Computed values

According to r²SCAN+rVV10, AlPS4 in P-42c (at 300 K) has a phonon frequency below which 50% of the heat is carried for a grain size of 100 nm of 191 cm-1 and a phonon frequency below which 90% of the heat is carried for a grain size of 100 nm of 325 cm-1. At the r²SCAN+rVV10 level, CsAuThSe3 in Cmcm shows a computed SOC-corrected minimum direct gap of 2.01 eV. At the r²SCAN+rVV10 level, sodium chloride (110) on top of gold(III) oxide (110) shows a minimum distance across the interface d_min of 2.26 Å. According to r²SCAN, Rb3AgS2 in Ibam has a r2SCAN band gap without spin-orbit coupling of 2.26 eV. According to r²SCAN, Ca3AuN in Pnma has a NN Ca–N separation of 2.41 Å and a NN Ca–Au separation of 3.19 Å. According to r²SCAN, YScPt4Al2 in P-6m2 (remark: metallic, and in good metals electrons carry most of the heat) has an electronic part of the thermal conductivity at room temperature derived from the electrical resistivity via the W–F law of 39 W/(m·K), a K/G of 2.86, a longitudinal wave speed cL of 4.39 km s⁻¹, a transverse sound velocity of 2.15 km s⁻¹, an average speed of sound of 2.41 km s⁻¹, a Debye characteristic temperature of 275 K and a minimal lattice thermal conductivity (k_min) of 0.71 W/(m·K). According to HSE06, TiP2Se6 in R3 has a computed band gap of 1.94 eV. At the r²SCAN level, SrCa2SbN in P4/mmm (at T = 600 K) shows a frequency at which the normalised accumulated lattice thermal conductivity reaches 50% of 74 cm-1 and a frequency at which the normalised accumulated lattice thermal conductivity reaches 90% of 292 cm-1.